formula  symmetry  method  result  experiment
V8W5Os7  P4/mmm  DFT-r2SCAN  ρ 15.69 g/cm³; cohesive energy 6.91 eV per atom; density of states at the Fermi level 0.57 per eV per atom  -
K2BeBr4  P2_1/m  DFT-r2SCAN  ρ 3.09 g/cm³; energy relative to competing phases 8 meV/atom; cohesive energy 3.21 eV per atom  -
β-cadmium indium selenide  I-4  r2SCAN+rVV10  ρ 5.46 g/cm³; energy relative to competing phases -25 meV/atom; cohesive energy 3.20 eV per atom  density = 5.54 g/cm³ (β)
La2Rh17  R-3m  DFT-r2SCAN  ρ 11.06 g/cm³; energy relative to competing phases 71 meV/atom; cohesive energy 5.44 eV per atom; density of states at the Fermi level 1.26 per eV per atom  -
YNi2RhPt2  Cmmm  DFT-r2SCAN  ρ 12.19 g/cm³; energy relative to competing phases 45 meV/atom; cohesive energy 5.60 eV per atom; density of states at the Fermi level 0.67 per eV per atom  -
RuMoCl6  R3  r2SCAN+U  ρ 3.41 g/cm³; energy relative to competing phases 11 meV/atom  -
Mo5SiC4  P-6m2  DFT-r2SCAN  ρ 8.24 g/cm³; energy relative to competing phases 115 meV/atom; cohesive energy 6.43 eV per atom; density of states at the Fermi level 0.45 per eV per atom  -
MgTi2N2  P-3m1  DFT-r2SCAN  ρ 4.21 g/cm³; energy relative to competing phases 344 meV/atom; cohesive energy 5.34 eV per atom; density of states at the Fermi level 0.67 per eV per atom  -
CaMgSn2O6  R3  DFT-r2SCAN  ρ 5.50 g/cm³; energy relative to competing phases 47 meV/atom; cohesive energy 5.10 eV per atom  -
Ac2NiMnO6  R-3  DFT-r2SCAN  ρ 9.15 g/cm³; energy relative to competing phases -46 meV/atom; cohesive energy 6.04 eV per atom  -
Fe2Co3NiSi2  P-4m2  DFT-r2SCAN  ρ 7.61 g/cm³; energy relative to competing phases 62 meV/atom; cohesive energy 5.04 eV per atom; density of states at the Fermi level 0.57 per eV per atom  -
Cu2CoF9  P-3m1  r2SCAN+U  ρ 3.75 g/cm³; energy relative to competing phases 36 meV/atom  -
Cs2AgBaCl6  Fm-3m  DFT-r2SCAN  ρ 3.48 g/cm³; energy relative to competing phases 100 meV/atom; cohesive energy 3.31 eV per atom  -
BaPt(CN)4  P4/mmm  r2SCAN+rVV10  ρ 3.45 g/cm³; cohesive energy 6.09 eV per atom  -
HfTiMo  Imma  DFT-PBE  ρ 9.77 g/cm³; energy relative to competing phases 2 meV/atom; cohesive energy 6.08 eV per atom; density of states at the Fermi level 1.42 per eV per atom  -
TlCl (thallous chloride)  Fm-3m  DFT-PBE  ρ 5.72 g/cm³; cohesive energy 2.77 eV per atom  density = 6.37 g/cm³ (NaCl structure); TlCl (Pm-3m): cohesive energy = 2.6 eV per atom
Np2Mo3Si4  P2_1/c  DFT-r2SCAN  ρ 9.49 g/cm³; energy relative to competing phases -66 meV/atom; cohesive energy 5.48 eV per atom; density of states at the Fermi level 0.55 per eV per atom  -
Li5Pd8Bi3  Pm-3m  r2SCAN+rVV10  ρ 9.95 g/cm³; cohesive energy 3.61 eV per atom; density of states at the Fermi level 0.44 per eV per atom  -
UAl4 (uranium tetraaluminide)  Imma  DFT-r2SCAN  ρ 6.04 g/cm³; energy relative to competing phases -2 meV/atom; cohesive energy 4.20 eV per atom; density of states at the Fermi level 0.33 per eV per atom  density = 6 g/cm³ (293 K)
LiSc5S8  C2/m  DFT-r2SCAN  ρ 2.87 g/cm³; energy relative to competing phases 38 meV/atom; cohesive energy 5.35 eV per atom  -
Ba3SnN  P63/mmc  DFT-r2SCAN  ρ 5.23 g/cm³; energy relative to competing phases 11 meV/atom; cohesive energy 3.57 eV per atom; density of states at the Fermi level 0.63 per eV per atom  -
HfRu3  Pm-3m  DFT-PBEsol  ρ 13.49 g/cm³; ⟨dNN⟩ 2.757 Å; length of lattice vector a 3.899 Å; average Ru-site bond length (12 nearest neighbors) 2.757 Å  -
Na2Li2SeS  P-6m2  r2SCAN+rVV10  ρ 2.56 g/cm³; cohesive energy 3.21 eV per atom  -
CaLa4Si3O13  P6_3  DFT-r2SCAN  ρ 5.12 g/cm³; energy relative to competing phases -41 meV/atom; cohesive energy 6.84 eV per atom  -
TaMnCo4Al2  R-3m  DFT-r2SCAN  ρ 8.92 g/cm³; cohesive energy 5.10 eV per atom; density of states at the Fermi level 0.294 per eV per atom  -
layered lithium niobite  -  DFT-r2SCAN  ρ 5.62 g/cm³; energy relative to competing phases 57 meV/atom; cohesive energy 5.97 eV per atom  -
KH2PO2 (potassium hypophosphite)  C2/c  DFT-PBE  ρ 1.86 g/cm³; cohesive energy 3.86 eV per atom  -
GdScBi  I4/mmm  DFT-r2SCAN  ρ 8.18 g/cm³; energy relative to competing phases -27 meV/atom; cohesive energy 4.23 eV per atom; density of states at the Fermi level 0.42 per eV per atom  -
Ca2Pt2Cd  Immm  DFT-r2SCAN  ρ 8.71 g/cm³; energy relative to competing phases -25 meV/atom; density of states at the Fermi level 0.40 per eV per atom  -
BaNi5Ga3  Cmcm  DFT-r2SCAN  ρ 7.51 g/cm³; energy relative to competing phases 58 meV/atom; cohesive energy 4.05 eV per atom; density of states at the Fermi level 0.44 per eV per atom  -
CsNaZnO2  C2/c  DFT-r2SCAN  ρ 5.09 g/cm³; energy relative to competing phases -13 meV/atom; cohesive energy 3.28 eV per atom  -
SbHCl2  P2_1/m  r2SCAN+D4  ρ 3.13 g/cm³; energy relative to competing phases 97 meV/atom  -